r²SCAN run on Y-Cu-Al compound Y2CuAl8 in P4/mmm, #123 finished: single-crystal elastic constant C11 = 163 GPa, single-crystal elastic constant C12 = 21.5 GPa, single-crystal elastic constant C13 = 51.0 GPa, single-crystal elastic constant C33 = 171 GPa, single-crystal elastic constant C44 = 52.4 GPa, single-crystal elastic constant C66 = 63.5 GPa
r2SCAN+rVV10 run on MgCdTe2 in I-42d finished: single-crystal elastic constant C11 = 50.6 GPa, single-crystal elastic constant C12 = 35.1 GPa, single-crystal elastic constant C13 = 35.2 GPa, single-crystal elastic constant C33 = 51.3 GPa, single-crystal elastic constant C44 = 18.9 GPa, single-crystal elastic constant C66 = 18.8 GPa
r²SCAN run on Mg2Ag2Au3 in C2/m finished: single-crystal elastic constant C46 = -1.5 GPa
r2SCAN+rVV10 run on SbTe2 in Cmce, #64 finished: single-crystal elastic constant C44 = 6.3 GPa, single-crystal elastic constant C55 = 15.6 GPa, single-crystal elastic constant C66 = 21.7 GPa
r²SCAN run on CuTeF6 in P-1, #2 finished: single-crystal elastic constant C45 = -3.5 GPa, single-crystal elastic constant C46 = -1.3 GPa, single-crystal elastic constant C56 = 13.5 GPa
r²SCAN run on Hf-Pd-Bi compound Hf6PdBi2 in P-62m, #189 finished: single-crystal elastic constant C11 = 205 GPa, single-crystal elastic constant C12 = 97.3 GPa, single-crystal elastic constant C13 = 84.1 GPa, single-crystal elastic constant C33 = 176 GPa, single-crystal elastic constant C44 = 76.3 GPa
r²SCAN run on calcium platinum nitride (Ca6Pt2N) in P2_1/c, #14 finished: single-crystal elastic constant C44 = 29.9 GPa, single-crystal elastic constant C55 = 20.9 GPa, single-crystal elastic constant C66 = 24.2 GPa, single-crystal elastic constant C15 = -2.2 GPa, single-crystal elastic constant C25 = -1.4 GPa, single-crystal elastic constant C35 = 1.8 GPa
r²SCAN run on La-Co-Ga compound La2CoGa2 in P-1, #2 finished: single-crystal elastic constant C45 = -2.9 GPa, single-crystal elastic constant C46 = -4.1 GPa, single-crystal elastic constant C56 = -1.2 GPa
r²SCAN run on lanthanum yttrium oxide (La11Y5O24) in C2, #5 finished: single-crystal elastic constant C11 = 188 GPa, single-crystal elastic constant C12 = 95.9 GPa, single-crystal elastic constant C13 = 85.7 GPa, single-crystal elastic constant C22 = 175 GPa, single-crystal elastic constant C23 = 99.0 GPa, single-crystal elastic constant C33 = 193 GPa
r²SCAN run on Co5NiPt4 in Pmmm finished: single-crystal elastic constant C44 = 123 GPa, single-crystal elastic constant C55 = 32.9 GPa, single-crystal elastic constant C66 = 125 GPa
r²SCAN run on Ti-Ir-Zn-Ga compound TiIr4Zn2Ga in P4/mmm, #123 finished: single-crystal elastic constant C11 = 405 GPa, single-crystal elastic constant C12 = 143 GPa, single-crystal elastic constant C13 = 192 GPa, single-crystal elastic constant C33 = 357 GPa, single-crystal elastic constant C44 = 129 GPa, single-crystal elastic constant C66 = 97.4 GPa
r²SCAN run on titanium selenide (Ti11Se4) in C2/m, #12 finished: single-crystal elastic constant C46 = -2.2 GPa
r²SCAN run on Nb-In compound Nb5In2 in C2/m, #12 finished: single-crystal elastic constant C11 = 207 GPa, single-crystal elastic constant C12 = 119 GPa, single-crystal elastic constant C13 = 114 GPa, single-crystal elastic constant C22 = 198 GPa, single-crystal elastic constant C23 = 144 GPa, single-crystal elastic constant C33 = 204 GPa
r²SCAN run on Nb-V-Fe compound NbV2Fe3 in P4/mmm, #123 finished: single-crystal elastic constant C11 = 228 GPa, single-crystal elastic constant C12 = 77.0 GPa, single-crystal elastic constant C13 = 80.0 GPa, single-crystal elastic constant C33 = 246 GPa, single-crystal elastic constant C44 = 81.2 GPa, single-crystal elastic constant C66 = 69.3 GPa
r²SCAN run on ordered ZnGa0.5Al0.5 in C2/m, #12 finished: single-crystal elastic constant C44 = 23.0 GPa, single-crystal elastic constant C55 = 29.8 GPa, single-crystal elastic constant C66 = 45.8 GPa, single-crystal elastic constant C15 = -12.9 GPa, single-crystal elastic constant C25 = -14.3 GPa, single-crystal elastic constant C35 = 27.7 GPa
r²SCAN run on Y3MoC3 in Cmcm finished: single-crystal elastic constant C44 = 67.4 GPa, single-crystal elastic constant C55 = 57.3 GPa, single-crystal elastic constant C66 = 74.5 GPa
r²SCAN run on lanthanum cobalt silicide (LaCo3Si7) in R-3c, #167 finished: single-crystal elastic constant C11 = 292 GPa, single-crystal elastic constant C12 = 84.0 GPa, single-crystal elastic constant C13 = 61.6 GPa, single-crystal elastic constant C33 = 367 GPa, single-crystal elastic constant C44 = 113 GPa, single-crystal elastic constant C14 = -4.9 GPa
r²SCAN run on zirconium gallium telluride (Zr6GaTe2) in P-62m, #189 finished: single-crystal elastic constant C11 = 181 GPa, single-crystal elastic constant C12 = 108 GPa, single-crystal elastic constant C13 = 75.5 GPa, single-crystal elastic constant C33 = 177 GPa, single-crystal elastic constant C44 = 58.6 GPa
r²SCAN run on Fe-Co compound Fe3Co2 in I4/mmm, #139 finished: single-crystal elastic constant C11 = 296 GPa, single-crystal elastic constant C12 = 155 GPa, single-crystal elastic constant C13 = 144 GPa, single-crystal elastic constant C33 = 287 GPa, single-crystal elastic constant C44 = 138 GPa, single-crystal elastic constant C66 = 141 GPa
r²SCAN run on olivine-type Mn2SiS4 finished: single-crystal elastic constant C11 = 93.9 GPa, single-crystal elastic constant C12 = 40.3 GPa, single-crystal elastic constant C13 = 36.4 GPa, single-crystal elastic constant C22 = 94.2 GPa, single-crystal elastic constant C23 = 37.1 GPa, single-crystal elastic constant C33 = 146 GPa
r2SCAN+U run on CaNi2Fe(PO4)3 in Imma, #74 finished: single-crystal elastic constant C44 = 55.5 GPa, single-crystal elastic constant C55 = 71.8 GPa, single-crystal elastic constant C66 = 52.1 GPa
r²SCAN run on Sr-La-Zn compound SrLaZn2 in P4/mmm, #123 finished: single-crystal elastic constant C11 = 61.7 GPa, single-crystal elastic constant C12 = 26.8 GPa, single-crystal elastic constant C13 = 21.8 GPa, single-crystal elastic constant C33 = 68.1 GPa, single-crystal elastic constant C44 = 24.5 GPa, single-crystal elastic constant C66 = 29.6 GPa
r²SCAN run on Ag2ZnSiO4 in Pc, #7 finished: single-crystal elastic constant C44 = 14.3 GPa, single-crystal elastic constant C55 = 21.1 GPa, single-crystal elastic constant C66 = 15.0 GPa, single-crystal elastic constant C15 = 6.5 GPa, single-crystal elastic constant C25 = 0.5 GPa, single-crystal elastic constant C35 = 7.8 GPa
r2SCAN+rVV10 run on calcium monocarbide in C2/m, #12 finished: single-crystal elastic constant C44 = 5.6 GPa, single-crystal elastic constant C55 = 14.2 GPa, single-crystal elastic constant C66 = 9.5 GPa, single-crystal elastic constant C15 = -2.1 GPa, single-crystal elastic constant C25 = -1.5 GPa, single-crystal elastic constant C35 = 0.6 GPa